The (110) surface of ZrTi2V2N5 [I4/mmm] (4.2 Å film) was studied in PBEsol+DMFT, where its largest lasting moment of a d shell in the paramagnet equals 0.918 μB, its largest instantaneous moment of a d shell equals 1.954 μB and its mass enhancement of the quasiparticles equals 2.058. A nitrogen-on-silicon substitution in orthorhombic inverse perovskite Ca3SiO [Pnma, orthorhombic] (in the growth environment that most promotes this defect) was studied in r2SCAN with HSE06 band edges, where its formation energy with Fermi level in mid gap equals 2.40 eV. Within LAK, cubic Sc-Ru-Pt compound Sc2RuPt [Fm-3m, cubic] is found to have a volume of 17.5 Å³ per atom. A boron-on-magnesium substitution adjacent to a nitrogen-on-oxygen substitution in MgO (magnesium oxide) was studied in HSE06, where its metastable transition level above valence band (0/-1) equals 6.40 eV, its metastable transition level below conduction band (0/-1) equals 0.14 eV, its metastable transition level above valence band (-1/-2) equals 6.06 eV and its metastable transition level below conduction band (-1/-2) equals 0.48 eV. tetragonal Cu2Te2O5Br2 [P-4, tetragonal] was studied in r2SCAN, where its energy above hull equals 0.0 meV/atom, its cohesive energy equals 3.51 eV/atom, its density equals 5.18 g/cm³ and its formation energy with spin-orbit coupling equals -0.842 eV/atom. Within r2SCAN+U shifted to the HSE06 gap, olivine LiCoAsO4 is found to have a refractive index at long wavelengths of 1.81, an electronic permittivity of 3.28, a refractive index at 589 nm of 1.84, a birefringence at long wavelengths of 0.052, a birefringence at 589 nm of 0.052 and a Abbe number of 42. Within r2SCAN, Na3Mn2P3 [R-3m] is found to have a formation energy of -0.30 eV per atom. rhombohedral Cd3Zn2Se2Te3 [R3m, rhombohedral] was studied in r2SCAN, where its mean electron effective mass equals 0.10 electron masses. tetragonal ordered Sr0.5Ca0.5F2 [P4/mmm, tetragonal] was studied in r2SCAN, where its elastic constant (C11) equals 130 GPa, its elastic constant (C12) equals 61.6 GPa, its elastic constant (C13) equals 48.9 GPa, its elastic constant (C33) equals 151 GPa, its elastic constant (C44) equals 31.8 GPa and its elastic constant (C66) equals 49.0 GPa. Within r2SCAN, cubic Ca-Mg compound Ca7Mg [Fm-3m, cubic] is found to have a permittivity at 633 nm (ε1) of -9.9 and a permittivity at 633 nm (ε2) of 4.5. Within r2SCAN+SOC, holes in Cd2P3I [C2/c] is found to have a Seebeck coefficient at 900 K (doping 1e+18 per cm³) of 707 μV/K, a Seebeck coefficient at 900 K (doping 1e+19 per cm³) of 511 μV/K, a Seebeck coefficient at 900 K (doping 1e+20 per cm³) of 317 μV/K and a Seebeck coefficient at 900 K (doping 1e+21 per cm³) of 141 μV/K. Ca2Sb2O7 [Fd-3m] (at 600 K) was studied in r2SCAN, where its cubic forces at classical thermal displacements percent of harmonic equals 19, its four phonon percent of heat carrying phonons scattering equals 9 and its tunnelling percent of conductivity equals 11. TaRu2Te6 [C2/m] was studied in r2SCAN+rVV10, where its resistivity times mean free path along worst axis equals 86.0 ×10⁻¹⁶ Ω m² and its spin polarisation of current equals 13 %. Within r2SCAN, orthorhombic Nb-V-Pd-In compound Nb2V2PdIn [Cmm2, orthorhombic] ([010] axis strained uniaxially by -0.8%) is found to have a volume of 16.3 Å³ per atom. An yttrium-on-hafnium substitution in a sheet of Hf3S4Se2 (1-in-12 replacement) was studied in TM (remark: doubtful: it includes the strain energy of another functional's geometry), where its substitution energy equals 0.15 eV. tetragonal La2Pd2O5 (110)/perovskite LaRhO3 (110) was studied in r2SCAN+rVV10 with HSE06 band edges, where its valence offset (film less substrate) equals -0.76 eV and its conduction offset (film less substrate) equals -0.05 eV. Within r2SCAN+SOC, holes in the valence band of monoclinic DyTiO3Cl [C2/m, monoclinic] is found to have a highest power factor over relaxation time (300 K) of 22 ×10¹⁰ W/(m K² s), a highest power factor over relaxation time (600 K) of 29 ×10¹⁰ W/(m K² s) and a highest power factor over relaxation time (900 K) of 30 ×10¹⁰ W/(m K² s). monoclinic Li2BiPuS4 (lithium bismuth plutonium sulfide) [P2/m, monoclinic] was studied in r2SCAN, where its net magnetic moment equals 0.00 μB per atom. Within r2SCAN+SOC, hexagonal SnSi2 (tin silicide) [P6/mmm, hexagonal] is found to have a calculated band gap of 0.00 eV. tetragonal SmAlGe (samarium aluminum germanide) [I41md, tetragonal] was studied in r2SCAN, where its permittivity at 633 nm (ε1) equals 2.0 and its permittivity at 633 nm (ε2) equals 21. Within r2SCAN, beta-CdUO4 (at 600 kelvin) is found to have a cubic forces at classical thermal displacements percent of harmonic of 21, a four phonon percent of heat carrying phonons scattering of 16 and a tunnelling percent of conductivity of 10. orthorhombic Sc2ZrNiCu2Al3 [Amm2, orthorhombic] was studied in TASK, where its density of states within about 0.2 eV of the Fermi level equals 0.433 states/eV per atom. monoclinic Mn-Fe compound Mn6Fe7 [C2/m, monoclinic] was studied in r2SCAN, where its largest atomic moment equals 3.37 μB, its magnetisation equals 0.00 T and its size of the spin polarisation at Fermi level equals 0.00 %. Within r2SCAN+rVV10, cubic Sn3PbTe4 (tin lead telluride) [Pm-3m, cubic] is found to have a calculated band gap of 0.00 eV.